DFT results

crystal; symmetry; method; unit-cell volume [Å³]; number of formula units Z
α-molybdenum diboride; P6/mmm; r²SCAN; 26.19; 1